DFT results

amorphous FeCoNbZr (atomic ratio Fe:Co:Nb:Zr = 65:17:13:5) | r2SCAN (remark: a learned potential made the glass; some cells are partly ordered) | ρ: 7.98 g/cm³
Bi2SnSe4 (R-3m) | r2SCAN | calculated E_gap: 0.73 eV
Ca2TeI2 (R-3m) | r²SCAN+rVV10 | I-site V_zz: -1.74 ×10²¹ V/m² | (V_xx − V_yy)/V_zz at the I site: 0.00 | I NQCC (absolute value): 29.0 MHz | highest I NQR frequency: 8.70 MHz
MgAg6Al5 (Cmmm) | r2SCAN | incompressibility: 94 GPa
ZrGa on BeTe(001) | r²SCAN with HSE06 band edges (remark: this method failed its lab check) | Schottky barrier height for electrons: 1.94 eV | Schottky barrier height for holes: 0.47 eV
V5Cr4Pd (P4/mmm) | r2SCAN | unscreened Drude plasma frequency ħω_p: 3.91 eV | lowest bare plasma energy over all polarisations: 2.80 eV | lowest plasmon excitation energy: 10.58 eV | solar absorptance at zero transmittance: 41 % | visible light transmittance of a 10 nm film: 15 % | hyperbolic window width: 0.00 eV
Ca5Ag4 (P2_1/c) | r2SCAN | average QTAIM charge of Ca: 1.32 e | average QTAIM charge of Ag: -1.66 e
Ba2AuSe (Pmmn), at 300 K | r²SCAN+rVV10 | cubic-to-harmonic force ratio in percent at classical thermal displacements: 23 | 4ph percentage of the scattering rate of heat-carrying modes: 10 | percent of lattice heat conduction due to interband phonon tunneling: 4
YVSe4 (P-1) | r²SCAN+rVV10 | average volume of yttrium atoms by Bader partitioning: 15.4 Å^3 | average volume of vanadium atoms by Bader partitioning: 10.5 Å^3 | average volume of selenium atoms by Bader partitioning: 34.8 Å^3
ferroelectric orthorhombic ZrO2, S dopant on an O site, site 4a at 0.13 0.43 0.36, in the growth that favours it most | r²SCAN with HSE06 band edges | E_form at the VBM (q = -3): 17.84 eV | E_form at the VBM (q = -4): 23.93 eV
CaPd3In2 (P6_3/mmc) | r2SCAN | per-atom electron population of the occupied Pd(4d) states: 9.4 | Pd 4d-band center vs. E_F (occupied states): -2.97 eV | per-atom electron population of the occupied In(5s) states: 1.2 | In 5s-band center vs. E_F (occupied states): -5.78 eV | per-atom electron population of the occupied In(5p) states: 2.1 | In 5p-band center vs. E_F (occupied states): -2.91 eV
AuTeSe4 (C2/m) | r²SCAN+rVV10 | per-atom electron population of the occupied Au(5d) states: 9.5 | Au 5d-band center vs. E_F (occupied states): -4.63 eV | per-atom electron population of the occupied Te(5s) states: 2.0 | Te 5s-band center vs. E_F (occupied states): -11.44 eV | per-atom electron population of the occupied Te(5p) states: 3.7 | Te 5p-band center vs. E_F (occupied states): -3.63 eV
CuTi2O2(PO4)2 (P21/c) | r2SCAN | magnetic moment per atom: 0.00 μ_B/atom
HfTiZnIn (P4mm), +1.2% biaxial strain in the (001) plane | PBEsol (remark: doubtful: differences from other cells or methods may come from unequal k-meshes, smearings or other settings; without LO-TO splitting) | highest phonon wavenumber at q = 0 (without LO–TO splitting): 223 cm-1
V2O5 (P4/n) | r2SCAN | incompressibility: 31 GPa [experiment: V2O5 (Pmmn): bulk modulus = 50 GPa]
Ti2WAl2 (C2/m), -2.4% biaxial strain in the (001) plane | PET-OMat-S (machine-learned potential) | mean atomic volume: 15.6 A^3/atom